SnGeO4 (space group Cmmm) by DFT-PBEsol → cell volume 129.5 Å³, number of formula units Z 2
cerium gallate (CeGaO₃) (space group No. 62) by DFT-r2SCAN → cell volume 233.8 Å³, number of formula units Z 4, volume per atom 11.69 Å³
GeSi₂ (space group No. 119) by DFT-r2SCAN → cell volume 250.7 Å³, number of atoms in the cell 12, volume per atom 20.89 Å³
V5Se2S2 (space group C2/m) by DFT-HSE06 → cell volume (Z = 2) 260.0 Å³